First-principles data

We ran r²SCAN+rVV10 on NbSr₂O₄ (I4/mmm, no. 139) and found that its range of the plasma energy ħω_p over all directions (highest minus lowest) is 3.37 eV. When AlNiSi₂ (P3m1, no. 156) is calculated with r²SCAN, the range of the plasma energy ħω_p over all directions (highest minus lowest) is 4.97 eV.